First-principles data

| formula | symmetry | system | theory | remark | result |
|---|---|---|---|---|---|
| orthorhombic PbB₄O₇ | Pmn2₁, #31 | B interstitial | r2SCAN with HSE06 band edges | further charges may be stable | spectral width of the emission at T = 300 K (h⁺ capture, initial q = +2) 0.87 eV |
| Sn(SO3)2 | P21/c | Cr on Sn's site | r2SCAN with HSE06 band edges | further charges may be stable | PL FWHM (300 K, electron capture, initial charge 0) 0.63 eV |
| AlN | F-43m | C on N's site | r2SCAN with HSE06 band edges | - | PL FWHM (300 K, electron capture, initial charge 0) 0.56 eV |
| rhombohedral Sr₃InRhO₆ | R3̄c, #167 | substitutional F on the O site | r2SCAN with HSE06 band edges | further charges may be stable | spectral width of the emission at T = 300 K (h⁺ capture, initial q = 0) 0.68 eV |
| monoclinic CaMg₃GeN₄ | Cm, #8 | N monovacancy, Wyckoff position 2a (0.73, 0, 0.33) | r2SCAN with HSE06 band edges | further charges may be stable | PL FWHM (300 K, electron capture, initial charge +2) 0.55 eV |
| BaSc2Si3O10 | P21/m | N on O's site, site 4f at 0.46 0.14 0.17 | r2SCAN with HSE06 band edges | further charges may be stable | PL FWHM (300 K, electron capture, initial charge 0) 0.82 eV |
| SrZrO3 | Pnma | Al on Zr's site | r2SCAN with HSE06 band edges | further charges may be stable | PL FWHM (300 K, electron capture, initial charge 0) 0.68 eV |
| KTaP2O6(P2O7) | P212121 | N on O's site, site 4a at 0.01 0.27 0.51 | r2SCAN with HSE06 band edges | - | PL FWHM (300 K, electron capture, initial charge 0) 0.87 eV |
| rhombohedral MoS₂ | - | substitutional F on the S site, Wyckoff position 3a (0, 0, 0.42) | r2SCAN+rVV10 with HSE06 band edges | - | PL FWHM (300 K, electron capture, initial charge +1) 0.26 eV |
| monoclinic Na₃SiSe₄ | P2₁/c, #14 | Si monovacancy, 4e (0.11, 0.22, 0.03) | r2SCAN+rVV10 with HSE06 band edges | further charges may be stable | spectral width of the emission at T = 300 K (h⁺ capture, initial q = -1) 0.49 eV |